Simulation summary

| formula | space group | system | theory | remark | result |
|---|---|---|---|---|---|
| L12 Fe3Ni | Pm-3m | - | rVV10 | - | net spin moment 1.48 μB/atom |
| Sc4SeS2 | R-3m | dilute Si impurity | r²SCAN | it replaces Se; with a chemical potential of -3.82 eV for the replaced atom | E_sol relative to the pure solute element -1.86 eV |
| Ruddlesden–Popper Cs2SnI2Cl2 | I4/mmm | - | r2SCAN+rVV10 | - | volume per atom 41.5 Å³ per atom |
| Cs2LaF6 (cesium lanthanum fluoride) | P-62m | - | HSE | - | calculated band gap in one spin channel 9.20 eV |
| SnZnSeTe | Pm | - | GGA-PBEsol | - | lattice parameter along the a axis 4.265 Å; b-axis length 4.192 Å; lattice constant c 6.348 Å; theoretical density 5.775 g/cc; mean nearest-neighbour (NN) spacing 2.554 Å; conventional unit cell angle β 98.18 deg |
| Sc4AsSeS2 | P2/m | - | r²SCAN | - | interband ε2 at 3 eV 4.6; interband ε2 at 5 eV 7.2 |
| B substituting for Ge or Si at the Ge/Si(111) heterointerface | - | areal density 1.95 × 10¹⁴ cm⁻² | r²SCAN | - | energy change on moving the impurity from the main interface site to a substitutional site in the silicon interior 0.48 eV; relative energy ΔE (Si site, Si atomic layer 6, main interface site = 0) 0.44 eV; relative energy (Si site in the 3rd Si atomic layer vs. main interface site) 0.36 eV; solute energy relative to the main interface site (Si site, second atomic layer on the Si side) 0.22 eV; energy difference ΔE for Si-site substitution in the first Si atomic layer, measured from the main interface site 0.24 eV; energy difference ΔE for Ge-site substitution in the first Ge atomic layer, measured from the main interface site 0.00 eV |
| SrBi2Nb2O9 | Cmc21 | Bi on Nb's site | r2SCAN with HSE06 band edges | - | E(0/-2) - E_VBM 2.12 eV; E_CBM - E(0/-2) 1.51 eV |
| Au6Zn8Ga intermetallic | R-3 | - | r²SCAN | - | interband ε2 at 0.5 eV 54; interband ε2 at 0.75 eV 31; interband ε2 at 1 eV 22; interband ε2 at 1.25 eV 16; interband ε2 at 1.5 eV 14; interband ε2 at 2 eV 22 |
| CsInSnF6 (cesium indium tin fluoride) | P312 | - | SevenNet-l3i5 (machine-learned potential) | - | lowest zone-center optical phonon frequency (negative if imaginary) -38.54 cm⁻¹ |
| Mn4C5 (manganese carbide) | I4/m | - | MACE-MPA-0 (machine-learned potential) | - | lowest zone-center optical phonon frequency (negative if imaginary) -47.86 cm⁻¹ |
| SrAl2Ge2 (strontium aluminum germanide) | P-3m1 | (10-10) surface, top layer AlGe, then AlGe and, on the other side, top layer Sr, then AlGe | r²SCAN | - | avg. surface energy γs 1.06 J/m2; average tensile surface stress (τ11 + τ22)/2 0.6 N/m |
| SrTeS2 | C2/c | - | HSE | - | calculated band-gap energy 1.46 eV |
| pyrochlore Y2Ge2O7 | Fd-3m | Sb on Ge's site, in the growth that favours it most | r2SCAN with HSE06 band edges | - | E_form at the VBM (q = +1) -3.18 eV; E_form at the VBM (q = -1) 6.36 eV |
| K2TeI6 | Fm-3m | - | r²SCAN | - | average electron effective mass 0.28 m_0 |
| Fe2WO6 | Pbcn | at 600 K | r2SCAN+U | - | cubic anharmonic force as a percentage of the harmonic force at classical thermal displacements 21; 4ph percentage of the scattering rate of heat-carrying modes 12; percentage contribution of tunneling to thermal conductivity 34 |
| hexagonal CdS(10-10) on top of trigonal La2O3(01-11) | - | - | r2SCAN+rVV10 with HSE06 band edges | - | VBM of CdS relative to La2O3 0.719 eV; CBM of CdS relative to La2O3 -2.36 eV |
| Sc4Ti2MgZnN2 | I4/mmm | - | PBEsol+SOC | - | density of states within about 0.2 eV of the Fermi energy 0.604 states/eV per atom |
| Rb2Au3 intermetallic | Immm | - | r²SCAN | - | interband ε2 at 0.5 eV 11; interband ε2 at 0.75 eV 3.9; interband ε2 at 1 eV 3.0; interband ε2 at 1.25 eV 8.8; interband ε2 at 1.5 eV 9.3; interband ε2 at 2 eV 8.7 |
| melt-quenched amorphous AgSiSbSe (atomic ratio Ag:Si:Sb:Se = 24:10:13:53) | - | - | r2SCAN+rVV10 | a learned potential made the glass; its conductivities tend to be high | minimum thermal conductivity κ_min at 300 K from the Cahill model 0.34 W/m-K; high-temperature amorphous limit of thermal conductivity (Cahill–Pohl) 0.34 W/m-K; compressional wave velocity 2.71 km/s; shear sound velocity 1.33 km/s |
| LaIrGeSi | Cmcm | - | r²SCAN | - | ρλ figure of merit along the worst transport axis 38.6 ×10⁻¹⁶ Ω m² |
| AcMoO4 (actinium molybdenum oxide) | I4_1/a | - | r2SCAN+U | - | net spin moment 0.00 μB/atom |
| ScAu4 | I4/m | - | r²SCAN | - | N(EF) including spin-orbit coupling 0.28 per eV per atom |
| Cr2GaC | P63/mmc | - | r²SCAN | - | mean force-constant self-term for Cr 232 N/m; mean force-constant self-term for Ga 93 N/m; mean force-constant self-term for C 284 N/m |